Simulation summary

* tetragonal KMg4Sb3 (space group #123), Ca_Mg, 1 in every 16 substituted: DD-r²SCANH calculated largest energy gap near the Fermi level 1.531 eV, calculated HOMO-LUMO energy gap ΔE_HL 1.531 eV
* trigonal ordered CdSe0.375Te0.625 (space group #156), I_Te (site 1 of 5), I doping level: 6.67%: DFT (r2SCAN) calculated largest energy gap near the Fermi level 0.584 eV, calculated HOMO-LUMO energy gap ΔE_HL 0.000 eV
* As2O3 (space group C2), Sn substituting for As, 1 in 12: HSE06+D3(BJ) calculated largest energy gap near the Fermi level 2.870 eV, calculated HOMO-LUMO energy gap ΔE_HL 1.279 eV, M_tot per cell 1 μ_B, highest spin moment of any atom 0.127 μ_B; vs observed: undoped As2O3 (monoclinic, P21/c): band gap = 4.0 eV
* orthorhombic Sr4HfCoO8 (space group #65), V_O⁰ (next to 1 Hf), 28-site supercell: r²SCAN0 (remark: doubtful: a hybrid seldom loses a moment, so this one has probably kept a false state from its start) calculated largest energy gap near the Fermi level 4.306 eV, calculated HOMO-LUMO energy gap ΔE_HL 4.306 eV, M_tot per cell 0.000 μ_B, highest spin moment of any atom 0.000 μ_B